Simulation summary

At the r²SCAN with HSE06 band edges level, an Al dopant on a Mg site in Mg3WN4 (Pmn21, No. 31) (4b site (0.25, 0.33, 0.5), under growth conditions most favorable to the defect) (remark: further charges may be stable) shows a formation energy with Fermi level at valence band top (charge +1) of -1.87 eV, a formation energy with Fermi level at valence band top (charge 0) of 1.87 eV and a formation energy with Fermi level at valence band top (charge -1) of 6.99 eV.
At the r²SCAN level, Ce3CuSnS7 (P63) shows a mean electron mass of 13.00 m_e.
According to r²SCAN, Ba2ScInO6 (Fm-3m, No. 225) has a permittivity at 633 nm (ε1) of -0.45 and a permittivity at 633 nm (ε2) of 0.53.
According to r²SCAN, RbAuAl2Te4 (P2/m, No. 10) has a net moment of 0.0 μB/atom.
According to r²SCAN+rVV10 with HSE06 band edges, a native Bi interstitial in BiSbTe3 (P2/m, No. 10) (growth conditions most conducive to defect formation) (remark: further charges may be stable) has a formation energy with Fermi level in mid gap of 1.68 eV.
At the r²SCAN+rVV10 level, Tl3Y3HfTe8 (R-3m, No. 166) shows a band centre from the valence band top (filled shells, Te 5s) of -11.17 eV, an electrons per atom (filled shells, Te 5p) of 4.5 and a band centre from the valence band top (filled shells, Te 5p) of -2.66 eV.
At the PBEsol level, Hf2GeSiO8 (P-4m2, No. 115) (+0.5% equibiaxial strain in (001)) shows a lowest optical phonon at the zone centre (negative if imaginary) of 14.45 cm⁻¹, a mean electronic relative permittivity of 4.052, a long-wavelength refractive index (mean over directions) of 2.013 and a birefringence (extraordinary less ordinary index) of 0.024.
At the HSE06 level, Ba2ScO3Cl (P4/nmm, No. 129) shows a calculated band gap of 5.0 eV.
At the r²SCAN level, Be2SeS (I-42d, No. 122) shows a volume of 16 Å³/atom.
According to r²SCAN, Ca2ZnSn (Amm2, No. 38) has a states at the Fermi level per eV per atom of its element (Ca 3d) of 0.39, a states at the Fermi level per eV per atom of its element (Zn 3d) of 0.006, a states at the Fermi level per eV per atom of its element (Sn 5s) of 0.008 and a states at the Fermi level per eV per atom of its element (Sn 5p) of 0.57.
At the r²SCAN+U+rVV10 level, Fe3(PO4)(OH)6·3H2O (Cmc21, No. 36) shows a net moment of 0.2 μB/atom.
According to HSE06, NbMoAs4 (P2/m) (1 + 1 superlattice) has a calculated band gap of 0.0 eV.
According to r²SCAN, MgCoNiAl (F-43m, No. 216) has a colour CIELAB (L*) of 79, a colour CIELAB (a*) of 1, a colour CIELAB (b*) of 12 and a colour CIELAB (C*) of 12.
At the HSE06 + SOC level, the interface of GaP with Ga0.1875Al0.8125As, strained to Al0.9375Ga0.0625P (001) shows an electron barrier from the first layer into the second of -0.318 eV, a hole barrier from the first layer into the second of -0.172 eV, a calculated first layer's gap of 2.152 eV and a calculated second layer's gap of 1.661 eV.
According to r²SCAN + SOC, positive charge carriers (holes) in C20H12FeN8Pt (P-1, No. 2) has a highest power factor over relaxation time (300 K) of 7.8 ×10¹⁰ W/(m K² s), a highest power factor over relaxation time (600 K) of 15 ×10¹⁰ W/(m K² s) and a highest power factor over relaxation time (900 K) of 16 ×10¹⁰ W/(m K² s).
According to r²SCAN+rVV10, C13H11N3O3 (Pc, No. 7) has an electrons per atom (filled shells, N 2p) of 2.7 and a band centre from the valence band top (filled shells, N 2p) of -6.29 eV.
According to r²SCAN, Nb2V3W6 (C2/m, No. 12) has a resistivity times mean free path along worst axis of 15.0 ×10⁻¹⁶ Ω m².
According to PBEsol, MgCd3S3Se (P3m1) (at 1 GPa) (remark: doubtful) has a static permittivity of 9.
According to r²SCAN with HSE06 band edges, Li on Sr's site in Sr7Zr(BO3)6 (R-3) (site 18f at 0.04 0.46 0.32, in the growth that favours it most) (remark: further charges may be stable) has a formation energy with Fermi level at valence band top (charge 0) of 1.58 eV and a formation energy with Fermi level at valence band top (charge -1) of 3.34 eV.
According to r²SCAN, TlTm(SO4)2 (C2/m, No. 12) has a mean Bader basin volume (Tl) of 31.7 Å³, a mean Bader basin volume (Tm) of 12.3 Å³, a mean Bader basin volume (S) of 3.5 Å³ and a mean Bader basin volume (O) of 17.1 Å³.
At the r²SCAN level, TlCuSn2S4 (Cmcm) shows a mean Bader basin volume (Tl) of 29.5 Å³, a mean Bader basin volume (Cu) of 12.7 Å³, a mean Bader basin volume (Sn) of 18.6 Å³ and a mean Bader basin volume (S) of 25.8 Å³.
At the PBEsol level, La2P4O8BrCl (I4/mmm) shows an energy of formation of -1.6 eV/atom.
According to r²SCAN+rVV10 with HSE06 band edges, Cu on the La site in La3Cu3Bi4 (I-43d, No. 220) (growth conditions most conducive to defect formation) (remark: further charges may be stable) has a formation energy with Fermi level in mid gap of 2.24 eV.
At the r²SCAN level, CoInSn3 (C2/m, No. 12) shows a field gradient Vzz (Co) of 1.26 ×10²¹ V/m², a field gradient's asymmetry (Co) of 0.15, a quadrupole coupling size (Co) of 12.8 MHz, a highest NQR line (Co) of 2.73 MHz, a field gradient Vzz (In) of 13.2 ×10²¹ V/m² and a field gradient's asymmetry (In) of 0.54.